r2SCAN+U, scaled to measurement run on Mg2ZnO3 (Pnma), ion: Mn2+, site: Mg finished: energy of Mn²⁺'s emission from r2SCAN+U = 1.70 eV
r2SCAN+rVV10 with HSE06 band edges run on cubic Laves phase HfMo2(110)/perovskite yttrium scandate (100) (remark: this method failed a lab check: a barrier's change between two metals on one substrate) finished: electron barrier = 1.97 eV, hole barrier = 4.34 eV
GFN1-xTB (tight binding) run on W2S3Se (Cm), +1.2% biaxial strain in the (100) plane (remark: doubtful: it relaxed to a cell whose proportions differ from the given one's by over 8%) finished: hole mass (harmonic mean over directions) = 0.590 m_e, energy relative to the unstrained cell = 3.507 meV/atom, mean in-plane stress, positive in tension = 2.651 GPa
DFT (r2SCAN) run on Lu2BiO2 (I4/mmm), (101)-oriented surface, top layer half a layer of Bi, then O finished: surface energy = 0.90 J/m²